According to r²SCAN, AgTi4(PO4)6 [P-1, no. 2] has an on-site magnetic moment m_Ag of 0.44 Bohr magnetons.